DFT results

Within PET-OMat-S (machine-learned potential), δ′-NbN in P6<sub>3</sub>/mmc, #194 is found to have a unit cell volume of 43.72 Å³ and a number of atoms in the cell of 4.
SiOSe in Cmc2<sub>1</sub>, #36 was studied in r²SCAN+rVV10, where its unit cell volume (Z = 4) equals 242.2 Å³.
alpha-ThSi2-type LaSi<sub>2</sub> was studied in revTPSS, where its unit-cell volume (Z = 4) equals 254.2 Å³.
CuBiSCl<sub>2</sub> in Cmcm, #63 was studied in SevenNet-l3i5+D3(BJ) (machine-learned potential), where its unit-cell volume equals 421.1 Å³, its number of formula units Z equals 4 and its volume per atom equals 21.05 Å³.
chalcopyrite-type LiPN<sub>2</sub> was studied in r²SCAN+rVV10, where its volume of the unit cell (16 atoms) equals 147.7 Å³.
Within DFT-r2SCAN, ZrSn<sub>2</sub>Ga in I4/mmm, #139 is found to have a cell volume V (Z = 2) of 172.6 Å³.
Within MACE-MPA-0+D3(BJ) (machine-learned potential), Al<sub>5</sub>InP<sub>6</sub> in Cm, #8 is found to have a cell volume V of 505.3 Å³ and a number of formula units Z of 2.
Ga2NSb in R3m was studied in DFT-PBEsol, where its unit cell volume (hexagonal axes, Z = 3) equals 220.9 Å³ and its volume per atom equals 18.41 Å³.
Within DFT-r2SCAN, CaMg<sub>3</sub>In<sub>7</sub> in Cmcm, #63 is found to have a unit-cell volume (44 atoms) of 1098 Å³.
CoPd<sub>5</sub> in R32, #155 was studied in MS-PBEl, where its conventional cell volume (hexagonal axes, Z = 3) equals 256.6 Å³.
CmTc<sub>2</sub>O<sub>8</sub> in P-3m1, #164 was studied in r²SCAN+rVV10, where its unit cell volume (11 atoms) equals 167.8 Å³ and its volume per atom equals 15.25 Å³.
BaSrCa<sub>2</sub>P<sub>2</sub>O in I4mm, #107 was studied in DFT-PBEsol, where its unit cell volume (14 atoms) equals 334.7 Å³.
Within DFT-r2SCAN, Cs2TeF6 in P-3m1 is found to have a unit-cell volume of 181.5 Å³, a number of atoms in the cell of 9 and a volume per atom of 20.17 Å³.
Within PBE+U, NaNiMo<sub>2</sub>O<sub>8</sub> in P2/c, #13 is found to have a conventional cell volume of 286.1 Å³ and a number of formula units Z of 2.
HfZrTiO<sub>6</sub> in P3m1, #156 was studied in PW91, where its conventional cell volume (9 atoms) equals 94.51 Å³.
Ta2MoPt in Fm-3m was studied in DFT (LDA), where its conventional cell volume equals 255.8 Å³ and its number of atoms in the cell equals 16.
LiMgAlF<sub>6</sub> in P321, #150 was studied in DFT-r2SCAN, where its unit cell volume (Z = 3) equals 268.9 Å³.
Cs2MnF6 in P-3m1 was studied in DFT-r2SCAN, where its unit cell volume (Z = 1) equals 160.5 Å³.
Within DFT-HSE06, Na<sub>2</sub>PtBi in F-43m, #216 is found to have a volume of the conventional unit cell (16 atoms) of 332.5 Å³ and a volume per atom of 20.78 Å³.
Within DFT-PBEsol, Sn<sub>6</sub>SSe<sub>2</sub>Te<sub>3</sub> in C2/m, #12 is found to have a volume of the conventional unit cell of 674.9 Å³ and a number of atoms in the cell of 24.
LuRhPdSn in F-43m was studied in DFT-r2SCAN, where its cell volume V (Z = 4) equals 287.2 Å³ and its volume per atom equals 17.95 Å³.
GaInSe<sub>2</sub> in R3m, #160 was studied in DFT-r2SCAN, where its cell volume V (hexagonal axes) equals 299.5 Å³ and its number of formula units Z equals 3.
Within r²SCAN+rVV10, In2SnSe in I-42d is found to have a unit cell volume of 521.0 Å³ and a number of atoms in the cell of 16.
Ti2ReMn3 in P63/mmc was studied in DFT-r2SCAN, where its unit cell volume (Z = 2) equals 170.3 Å³.